We ran vdW-DF-cx on Zr₂NbN₃ (space group Immm, orthorhombic) and found that its cell volume is 137.9 Å³, its number of formula units Z is 2 and its volume per atom is 11.49 Å³.

When Cd₇ZnS₈ (space group P3m1, trigonal) is calculated with r2SCAN meta-GGA, the cell volume is 394.5 Å³ and the number of formula units Z is 1.